Crystal & Space group & System & Method & Remark & Result \\
\hline
(001)-oriented Pr4Cu3Bi8 surface & P-4m2 & - & r2SCAN & - & specific surface energy 0.60 J/m2 \\
ordered LiMg0.5Cd0.5Bi & P-4m2 & - & r2SCAN+rVV10 & - & mean atomic volume 26.0 Å3/atom \\
Y2Ta4Zn3N3 & C2/c & - & r2SCAN & - & Vzz at the Y nucleus 8.61 ×10²¹ V/m²; EFG asymmetry parameter η at the Y site 0.12 \\
CuMgInTe3 & Cm & point defect V_{Te}, Wyck. 2a, frac. coords. 0.5 0 0.2 & DD-RSH-CAM & further charges may be stable & (0/2+) level relative to the valence band maximum 0.42 eV; (0/2+) level's depth below the conduction band minimum 1.43 eV; (-/0) level relative to the valence band maximum 1.82 eV; (-/0) level's depth below the conduction band minimum 0.03 eV \\
Mg2BiN & R-3m & - & r2SCAN & - & Drude plasma frequency 6.18 eV; root-mean-square Fermi velocity 16.7 ×10⁵ m/s; ρ0 × λ 21.6 ×10⁻¹⁶ Ω m²; minimum unscreened plasma frequency 0.38 eV; maximum plasma frequency 7.57 eV; resistivity–mean free path product along the best axis 14.4 ×10⁻¹⁶ Ω m² \\
CsKBr2 & R-3m & at 3 GPa & HISS & - & calculated electronic band gap 6.36 eV \\
SrRh2SiGe & I4mm & Pb substituting for Ge, 1 in 5 & GAM & doubtful: it includes the strain energy of another functional's geometry & energy of substitution 1.66 eV \\
CsNaPH & P3m1 & point defect Ge_{P}, 16.7% Ge substitution & r2SCAN & - & M_tot per cell 1 μB; largest atomic spin magnetic moment 0.062 μB \\